[DFT (r2SCAN)] Sr2AgIn6 in C2/m: field gradient Vzz (Sr) = 0.63 ×10²¹ V/m², field gradient's asymmetry (Sr) = 0.72, quadrupole coupling size (Sr) = 4.68 MHz, highest NQR line (Sr) = 0.746 MHz, field gradient Vzz (Ag) = -0.43 ×10²¹ V/m², field gradient's asymmetry (Ag) = 0.12
[DFT (r2SCAN)] V16Cd8C11(0001) in R-3m: surface energy = 0.65 J/m²
[HSE06 + SOC] CaZnGe in P-6m2, holes in the valence band: Seebeck coefficient at 600 K (doping 1e+18 per cm³) = -10 μV/K, Seebeck coefficient at 600 K (doping 1e+19 per cm³) = -10 μV/K, Seebeck coefficient at 600 K (doping 1e+20 per cm³) = -8 μV/K, Seebeck coefficient at 600 K (doping 1e+21 per cm³) = 21 μV/K
[r2SCAN+rVV10 with HSE06 band edges] Fm-3m Ar(111)/I4/mmm Ca4P2O(001) junction: valence offset (film less substrate) = -7.29 eV, conduction offset (film less substrate) = 1.08 eV
[DFT (r2SCAN)] LiZnBO3 in P-1: elastic constant (C11) = 251 GPa, elastic constant (C12) = 72.9 GPa, elastic constant (C13) = 111 GPa, elastic constant (C22) = 99.4 GPa, elastic constant (C23) = 82.8 GPa, elastic constant (C33) = 196 GPa
[r2SCAN+rVV10 with HSE06 band edges] MgSnAsP in I212121, V_As: unpaired electrons (charge +1) = 0.00, unpaired electrons (charge 0) = 1, unpaired electrons (charge -1) = 0.00
[DFT (r2SCAN)] Ge2TaNbS4 in P-6m2: shear modulus = 39.3 GPa, Young's modulus = 101 GPa, Poisson ratio = 0.28, density = 5.80 g/cm³, hydrostatic bulk modulus = 76.9 GPa, universal anisotropy index = 2.6
[r2SCAN + SOC] Ge3TeSe2 in P3m1, holes in the valence band (remark: The undoped crystal's own electrons and holes change the coefficient by 10 μV/K or more up to 10¹⁸ per cm³ at 600 K and up to 10¹⁹ at 900 K, and the second set's often at heavier doping and lower temperature too. Those values, of which some even have their sign reversed, hang on the gap, and on giving electrons and holes the same relaxation time. r2SCAN usually makes a gap too narrow. HSE06 gives these bands a gap of 0.55 eV): Seebeck coefficient at 600 K (doping 1e+18 per cm³) = 189 μV/K, Seebeck coefficient at 600 K (doping 1e+19 per cm³) = 364 μV/K, Seebeck coefficient at 600 K (doping 1e+20 per cm³) = 193 μV/K, Seebeck coefficient at 600 K (doping 1e+21 per cm³) = 78 μV/K
[DFT (r2SCAN)] glassy HfSiO (atomic ratio Hf:Si:O = 16.7:16.7:66.7), B_Si, mean over sites (remark: the same calculation in HSE06 failed its lab check; a learned potential made the glass): transition level above valence band (0/-1) = 0.59 eV
[PBEsol+SOC] KRbNaHoF6 in F-43m: net moment = 0.39 μB per atom
[DFT (r2SCAN)] Cs3RbCd2Ge2 in Pm: energy above hull = 3 meV/atom, cohesive energy = 1.79 eV/atom, density = 4.36 g/cm³
[r2SCAN+U and HSE06] Sc2TiVO6 in R3: static permittivity = 19.5
[DFT (r2SCAN)] largely disordered AuTi on amorphous HfO2 with 4.5 O/nm² between them (remark: a learned potential made the glass): work function of the parted electrode = 4.457 eV
[DFT-PBEsol] VTi2NbO8 in Cmm2: energy of formation = -2.87 eV per atom
[DFT (r2SCAN)] KCaBiI6 in P312: lowest optical phonon at the zone centre (negative if imaginary) = 19.10 cm⁻¹, mean electronic relative permittivity = 3.851, long-wavelength refractive index (mean over directions) = 1.962, birefringence (extraordinary less ordinary index) = -0.130
[DFT (r2SCAN)] Ba4PdAu in P4/mmm: plasma frequency = 2.72 eV, rms Fermi velocity = 4.21 ×10⁵ m/s, resistivity times mean free path = 29.1 ×10⁻¹⁶ Ω m², lowest plasma frequency = 2.67 eV, highest plasma frequency = 2.81 eV, resistivity times mean free path along best axis = 28.4 ×10⁻¹⁶ Ω m²